Calculated properties

| compound | space group | case | theory | Seebeck coefficient at 300 K (doping 1e+18 per cm³) [μV/K] | Seebeck coefficient at 300 K (doping 1e+19 per cm³) [μV/K] | Seebeck coefficient at 300 K (doping 1e+20 per cm³) [μV/K] | Seebeck coefficient at 300 K (doping 1e+21 per cm³) [μV/K] |
|---|---|---|---|---|---|---|---|
| HgC4N2H4Cl2 | C2/m | holes | HSE06 + SOC | 648 | 450 | 261 | 112 |